Calculated properties

r²SCAN+rVV10 with HSE06 band edges run on trigonal Si3N4 (10-10) covered by PbSe (111) finished: valence offset (film less substrate) = 1.33 eV, conduction offset (film less substrate) = -4.50 eV
r²SCAN+rVV10 run on I-42d AgInS2(110) on P-4m2 AlInP2(100) [zincblende (110)] (remark: not checked against measurements) finished: valence offset (film less substrate) = -0.25 eV, conduction offset (film less substrate) = -1.26 eV
r²SCAN+rVV10 with HSE06 band edges run on Fm-3m Tl2PtCl6(100) on P21/c Ag2SiS3(001) finished: valence offset (film less substrate) = -1.19 eV, conduction offset (film less substrate) = -1.14 eV
r²SCAN+rVV10 with HSE06 band edges run on NiSi3P4 (102) covered by AlF3 (01-12) finished: valence offset (film less substrate) = -6.87 eV, conduction offset (film less substrate) = 2.96 eV
r²SCAN+rVV10 with HSE06 band edges run on AlInAs2 (100) [zincblende (110)] covered by cubic HfO2 (110) finished: valence offset (film less substrate) = -3.79 eV, conduction offset (film less substrate) = 0.25 eV
r²SCAN+rVV10 with HSE06 band edges run on BaS (100) covered by CaB2O4 (101) finished: valence offset (film less substrate) = -2.67 eV, conduction offset (film less substrate) = 1.49 eV
r²SCAN+rVV10 with HSE06 band edges run on Ga2AsP (112) [zincblende (110)] covered by ZnSe (110), lattice match 2 (remark: not checked against measurements) finished: valence offset (film less substrate) = -0.83 eV, conduction offset (film less substrate) = -0.25 eV
r²SCAN+rVV10 with HSE06 band edges run on Ba3P4 (100) covered by PtO2 (100) finished: valence offset (film less substrate) = -1.05 eV, conduction offset (film less substrate) = -0.00866 eV
r²SCAN+rVV10 with HSE06 band edges run on hexagonal MoS2 (0001) covered by Ca4P2O (001) finished: valence offset (film less substrate) = 0.49 eV, conduction offset (film less substrate) = 1.08 eV
r²SCAN+rVV10 with HSE06 band edges run on R-3m RbErO2(10-14) on F-43m GaSb(110) (remark: 4f levels left out) finished: valence offset (film less substrate) = -2.40 eV, conduction offset (film less substrate) = 2.08 eV
r²SCAN+rVV10 with HSE06 band edges run on Cu2CdSnS4 (001) covered by InGa3N4 (010) [wurtzite (11-20)] finished: valence offset (film less substrate) = -0.26 eV, conduction offset (film less substrate) = 0.86 eV
r²SCAN+rVV10 with HSE06 band edges run on SrTa4O11 (10-12) covered by ScN (100) finished: valence offset (film less substrate) = 2.58 eV, conduction offset (film less substrate) = -1.41 eV
r²SCAN+rVV10 with HSE06 band edges run on KPrO2 (10-14) covered by Ca2Ge (001) (remark: 4f levels left out) finished: valence offset (film less substrate) = 4.01 eV, conduction offset (film less substrate) = -0.325 eV
r²SCAN+rVV10 with HSE06 band edges run on Ca3BN3 (110) covered by BiOF (001) finished: valence offset (film less substrate) = -3.20 eV, conduction offset (film less substrate) = -0.287 eV
HSE run on AlInAs2 (100) [zincblende (110)] covered by CdSnAs2 (110) (remark: not checked against measurements) finished: valence offset (film less substrate) = 0.24 eV, conduction offset (film less substrate) = -0.99 eV
r²SCAN+rVV10 with HSE06 band edges run on F-43m CdS(100) on I-42d AgGaS2(101) finished: valence offset (film less substrate) = -0.224 eV, conduction offset (film less substrate) = -0.384 eV
r²SCAN+rVV10 with HSE06 band edges run on YScO3 (100) covered by BaSrTi2O6 (100) [perovskite (110)] finished: valence offset (film less substrate) = 0.23 eV, conduction offset (film less substrate) = -2.77 eV
r²SCAN+rVV10 with HSE06 band edges run on WO3 (001) covered by CdO (100) finished: valence offset (film less substrate) = 1.15 eV, conduction offset (film less substrate) = 0.363 eV
r²SCAN+rVV10 with HSE06 band edges run on SrCl2 (110) covered by GaAs (110) finished: valence offset (film less substrate) = 3.42 eV, conduction offset (film less substrate) = -1.92 eV
r²SCAN+rVV10 with HSE06 band edges run on BaSrTi2O6 (110) [perovskite (100)] covered by CaS (100) finished: valence offset (film less substrate) = 1.89 eV, conduction offset (film less substrate) = 1.98 eV
r²SCAN+rVV10 with HSE06 band edges run on F-43m TiPtGe(110) on Fm-3m Ba2MgWO6(110) finished: valence offset (film less substrate) = 3.81 eV, conduction offset (film less substrate) = 1.02 eV
r²SCAN+rVV10 with HSE06 band edges run on CaF2 (111) covered by Ca4P2O (001) finished: valence offset (film less substrate) = 5.84 eV, conduction offset (film less substrate) = -1.62 eV
r²SCAN+rVV10 with HSE06 band edges run on CuAlS2 (110) covered by BeSe (110), lattice match 2 (remark: this method missed its lab check) finished: valence offset (film less substrate) = -0.21 eV, conduction offset (film less substrate) = -0.01 eV
r²SCAN+rVV10 with HSE06 band edges run on Fdd2 PtF4(110) on I41/a SrWO4(101) finished: valence offset (film less substrate) = -0.91 eV, conduction offset (film less substrate) = -3.56 eV